| Compound | Space group | Theory | Remark | Result |
|---|---|---|---|---|
| AlB₃N₄ | #12 | r²SCAN+rVV10 | - | unit cell volume 285.7 Å³; number of atoms in the cell 32 |
| cadmium mercury sulfide (CdHgS₂) | #33 | PET-OMat-S (machine-learned potential) | - | cell volume 425.4 Å³; number of formula units Z 4 |
| SrFeO2 | P4/mmm | PET-OMat-S (machine-learned potential) | - | volume of the conventional unit cell 57.33 Å³; number of atoms in the cell 4 |
| Sc2InYN4 | P4mm | PET-OMAD-S+D3(BJ) (machine-learned potential) | - | cell volume V 96.50 Å³; number of formula units Z 1; volume per atom 12.06 Å³ |
| zirconium nickel germanide (Zr₃Ni₄Ge₄) | #71 | PBEsol | - | cell volume (22 atoms) 323.3 Å³ |
| LiYS2 | R-3m | r²SCAN+SOC | - | unit cell volume (hexagonal axes, 12 atoms) 245.1 Å³; volume per atom 20.42 Å³ |
| silver technetium fluoride (AgTcF₇) | #2 | r²SCAN+rVV10 | - | cell volume V 254.2 Å³; number of formula units Z 2 |
| IrRu₄Ag₃ intermetallic | #156 | PET-OMat-S (machine-learned potential) | - | unit cell volume 121.6 Å³; number of formula units Z 1 |
| ordered Sn₀.₄Ge₀.₆ | #160 | PBEsol | - | unit cell volume (hexagonal axes) 823.9 Å³; number of atoms in the cell 30 |
| MgHg3S2Te2 | Amm2 | SCAN+rVV10 | - | volume of the conventional unit cell (16 atoms) 464.1 Å³ |
| Ca₄Au₃ intermetallic | #166 | r2SCAN | - | unit cell volume (hexagonal axes) 558.0 Å³; number of atoms in the cell 21; volume per atom 26.57 Å³ |
| Cu₂GeSe₃ | #36 | PBEsol | - | volume of the conventional unit cell 510.7 Å³; number of formula units Z 4 |
| TlGaTeSe | #46 | PBEsol | - | unit cell volume (16 atoms) 440.4 Å³; volume per atom 27.52 Å³ |
| hafnium titanium carbide (HfTi₃C₄) | #221 | r2SCAN | - | unit-cell volume 86.31 Å³; number of formula units Z 1 |
| GeBO₃ | #14 | HSE06 | - | volume of the unit cell (20 atoms) 309.8 Å³ |
| DyMn2O6 | P-31m | PBEsol | not the ground state | volume of the conventional unit cell 98.22 Å³; number of formula units Z 1 |